DFT results

Ba₃ZrO₅ in P2/c, no. 13 by r²SCAN → total magnetic moment 0.00 μB/formula unit
trigonal Tl₂MoO₄ by r²SCAN → total magnetic moment 0.00 μB per formula unit
PbHfF₆ in R3̄m, no. 166 by r²SCAN → magnetic moment 0.00 μB/formula unit
Cs2InBiH2 in Imm2 by r²SCAN → magnetic moment 0.00 μB/formula unit
In₃Zr₄SnTe₄ in Pmmm, no. 47 by r²SCAN → net moment 0.00 μB/formula unit
C15H16ClCuN3O2 in P-1 by r²SCAN+rVV10 → magnetic moment 1.00 μB per formula unit
SrEuTcH6 in F-43m by r²SCAN → magnetic moment 6.00 μB/formula unit
Mg₈PdAl₁₅O₃₂ in R3̄m, no. 166 by r²SCAN (remark: the magnetic order is undecided) → total magnetic moment per formula unit 1.00 μB
Lu2SiI2 in R-3m by r²SCAN+D4 → total spin moment 0.00 μB per formula unit
Ra₂BaZrO₅ in P4mm, no. 99 by r²SCAN → magnetic moment 0.00 μB/formula unit
MnFe₂Co₃ in P4/mmm, no. 123 by r²SCAN → magnetic moment 14.00 μB per formula unit
CsSrI₃ in Cmcm, no. 63 by r²SCAN+rVV10 → total magnetization 0.00 μB per formula unit
UAuSi in P6₃/mmc, no. 194 by GGA-PBE → magnetic moment 0.00 μB per formula unit
Mn₃Pt₂ in P4/mmm, no. 123 by r²SCAN (remark: not the ground state) → total magnetic moment 12.89 μB/formula unit
FeTl12 in Im-3 by GGA-PBEsol (remark: another spin order may be lower) → net moment 2.69 μB/formula unit
CrAl₃C₃ in R3m, no. 160 by GGA-PBEsol (remark: the magnetic order is undecided) → total magnetization 0.00 μB per formula unit
Ba₂Co₇As₂₄ in R3̄, no. 148 by DFT-LDA → magnetic moment 0.00 μB/formula unit
LiTlS₂ in I4/mcm, no. 140 by r²SCAN → magnetic moment per formula unit 0.00 μB
rhombohedral CrCl3 in R-3 by rev-vdW-DF2 → total magnetic moment per formula unit 3.0 μB
ZrOS in P213 by rev-vdW-DF2 → magnetic moment 0.00 μB per formula unit
InTe₂ in I4/m, no. 87 by r²SCAN+rVV10 → magnetic moment per formula unit 0.00 μB
Ga₁₆Sn₇ReO₃₂ in Cm, no. 8 by r²SCAN (remark: the magnetic order is undecided) → net magnetic moment 3.00 μB/formula unit
SrAu₂Ge₂ in I4/mmm, no. 139 by r²SCAN → magnetic moment 0.00 μB/formula unit
Co4GeSi3 in Amm2 by AM05 (remark: another spin order may be lower) → net moment per formula unit 1.25 μB
Fe₃Co₂Pd in P2/m, no. 10 by GGA-PBEsol (remark: another spin order may be lower) → total magnetic moment 11.90 μB/formula unit
Ti3Ni12Al in P-6m2 by GGA-PBE → magnetic moment per formula unit 0.00 μB
CrRu4NbN6 in P-3m1 by optB86b-vdW (remark: another spin order may be lower) → total spin moment 1.23 μB per formula unit
CsPrCdS₃ in Cmcm, no. 63 by r²SCAN+rVV10 (remark: 4f moments left out) → magnetic moment 0.00 μB/formula unit
Ti₅(CN₂)N₄ in R3̄m, no. 166 by r²SCAN → total magnetization 0.00 μB per formula unit
V₃MnRu₂ in P4/mmm, no. 123 by r²SCAN → net moment per formula unit 1.0 μB
BaMoCl6 in R-3 by DFT-LDA → magnetic moment 2.00 μB per formula unit
LaNbF₇ in P2₁, no. 4 by r²SCAN+rVV10 (remark: the magnetic order is undecided) → total magnetic moment 0.00 μB/formula unit